Compound  Symmetry  Method  Remark  Result
RuWNiAl  F-43m  PET-OMat-S (machine-learned potential)  -  volume of the unit cell 217.7 Å³; number of formula units Z 4
CdZnCrO4  P4322  PBE+U  -  volume of the unit cell 334.9 Å³; number of formula units Z 4; volume per atom 11.96 Å³
La2Fe3Co2Ni12  R-3m  r²SCAN  -  volume of the unit cell (hexagonal axes) 749.6 Å³; number of formula units Z 3
YScAl4N6  Cm  MACE-MPA-0 (machine-learned potential)  -  volume of the unit cell 245.2 Å³; number of formula units Z 2; volume per atom 10.22 Å³
Mg2HfNbN4  P2/m  r²SCAN  -  volume of the unit cell 86.32 Å³; number of atoms in the cell 8; volume per atom 10.79 Å³
Mg3ZnS3Te  Pmm2  PBEsol  -  volume of the unit cell 191.3 Å³; number of formula units Z 1
TaWCr2  Fm-3m  r2SCAN+rVV10  -  volume of the unit cell 223.9 Å³; number of formula units Z 4
Cs3Ag2BaCl9  P-3m1  r2SCAN+rVV10  -  volume of the unit cell 462.4 Å³; number of atoms in the cell 15
Mn3Co3Ni  I4mm  PBEsol  not the ground state  volume of the unit cell 141.9 Å³; number of formula units Z 2; volume per atom 10.13 Å³
Sn2GeSi5  P3m1  OFR2  -  volume of the unit cell 188.6 Å³; number of formula units Z 1
AgBiNiF6  P-31c  r2SCAN+U  -  volume of the unit cell (18 atoms) 272.5 Å³; volume per atom 15.14 Å³
matlockite (PbClF)  P4/nmm  r²SCAN  -  volume of the unit cell (Z = 2) 122.5 Å³; volume per atom 20.42 Å³
Zr2NbReS8  Imm2  r2SCAN+D3(BJ)  -  volume of the unit cell (24 atoms) 486.1 Å³
KCd2F5  Immm  PBEsol  -  volume of the unit cell 233.2 Å³; number of formula units Z 2
hcp Li  -  PBE  -  volume of the unit cell (2 atoms) 40.16 Å³
LiRhSe2  P-3m1  PBEsol  -  volume of the unit cell (4 atoms) 69.90 Å³
La13Ga2  P-1  r²SCAN  -  volume of the unit cell (Z = 1) 521.9 Å³; volume per atom 34.79 Å³
Al8Sb3P5  C2  r²SCAN  -  volume of the unit cell 789.1 Å³; number of formula units Z 2
HoMn6Sn6  P6/mmm  r²SCAN  -  volume of the unit cell (13 atoms) 249.9 Å³
HfTaSe4  P2/m  r2SCAN+rVV10  -  volume of the unit cell 144.3 Å³; number of atoms in the cell 6; volume per atom 24.05 Å³
Fe2GeN3  Cmc21  r²SCAN  -  volume of the unit cell (Z = 4) 271.9 Å³; volume per atom 11.33 Å³
CaYb2Mg3Si3  Amm2  r²SCAN  -  volume of the unit cell (Z = 2) 394.9 Å³
YGa2AlN4  Pmm2  PET-OMAD-S (machine-learned potential)  -  volume of the unit cell (Z = 1) 100.0 Å³
SnTe  Pnma  r2SCAN+rVV10  -  volume of the unit cell (8 atoms) 259.1 Å³